Computed values

According to DFT (r2SCAN), MoCr2 intermetallic (Cmcm) has an occupation n_4d per Mo atom of 5.2, an occupied Mo 4d band center relative to the Fermi level of -2.84 eV, an occupation n_3d per Cr atom of 5.0 and an occupied Cr 3d band center relative to the Fermi level of -2.37 eV.
According to r²SCAN+U+rVV10, CrO(OH) (R3m) has an occupation n_3d per Cr atom of 4.1, a barycentre of the filled part of the Cr 3d band referenced to the valence band edge Ev of -2.33 eV, an occupation n_2p per O atom of 5.0, a barycentre of the filled part of the O 2p band referenced to the valence band edge Ev of -4.06 eV, an occupation n_1s per H atom of 0.3 and a barycentre of the filled part of the H 1s band referenced to the valence band edge Ev of -7.52 eV.
At the DFT (r2SCAN) level, FrLuO2 (francium lutetium oxide) (P6_3/mmc) shows an occupation n_5d per Lu atom of 1.2, a barycentre of the filled part of the Lu 5d band referenced to the valence band edge Ev of -2.21 eV, an occupation n_4f per Lu atom of 14, a barycentre of the filled part of the Lu 4f band referenced to the valence band edge Ev of -2.19 eV, an occupation n_2p per O atom of 5.1 and a barycentre of the filled part of the O 2p band referenced to the valence band edge Ev of -1.68 eV.
At the DFT (r2SCAN) level, Sc2Mg2AuHgZn2 (P-4m2) shows an occupation n_3d per Sc atom of 2.4, an occupied Sc 3d band center relative to the Fermi level of -1.82 eV, an occupation n_5d per Au atom of 9.7, an occupied Au 5d band center relative to the Fermi level of -5.17 eV, an occupation n_5d per Hg atom of 9.9 and an occupied Hg 5d band center relative to the Fermi level of -8.09 eV.
According to DFT (r2SCAN), RaFe2S3 (radium iron sulfide) (Amm2) has an occupation n_3d per Fe atom of 6.5, a barycentre of the filled part of the Fe 3d band referenced to the valence band edge Ev of -2.93 eV, an occupation n_3p per S atom of 5.0 and a barycentre of the filled part of the S 3p band referenced to the valence band edge Ev of -3.18 eV.
According to r²SCAN+U+rVV10, RbK2MnBr6 (P21/c) has an occupation n_4p per Br atom of 5.6 and a barycentre of the filled part of the Br 4p band referenced to the valence band edge Ev of -1.45 eV.
According to r²SCAN+rVV10, Nb2SiTe4 (P21/c) has an occupation n_4d per Nb atom of 4.4, a barycentre of the filled part of the Nb 4d band referenced to the valence band edge Ev of -2.63 eV, an occupation n_3p per Si atom of 2.7, an occupation n_5s per Te atom of 1.8, a barycentre of the filled part of the Te 5s band referenced to the valence band edge Ev of -11.55 eV and an occupation n_5p per Te atom of 4.1.
At the DFT (r2SCAN) level, PdCuAs (palladium copper arsenide) (I4mm) shows an occupation n_4d per Pd atom of 9.3, an occupied Pd 4d band center relative to the Fermi level of -3.42 eV, an occupation n_3d per Cu atom of 9.7, an occupied Cu 3d band center relative to the Fermi level of -2.90 eV, an occupation n_4s per As atom of 1.8 and an occupied As 4s band center relative to the Fermi level of -11.23 eV.